Calculated properties

## Tl₂Fe₃S₄ (Ibam, no. 72)
r2SCAN results
zone-center wavenumber νLO of the highest longitudinal mode: 430 cm^-1